Ba6Bi3O2 (I4/mmm)
functional: r2SCAN+rVV10
reflectivity at 450 nm: 28 %
reflectivity at 550 nm: 26 %
reflectivity at 633 nm: 25 %
reflectivity at 650 nm: 24 %

V3Cr2Ru (P4/mmm)
functional: r²SCAN
V 3d projected DOS at the Fermi level (states/eV per V atom): 0.47
Cr 3d projected DOS at the Fermi level (states/eV per Cr atom): 0.28
Ru 4d projected DOS at the Fermi level (states/eV per Ru atom): 0.20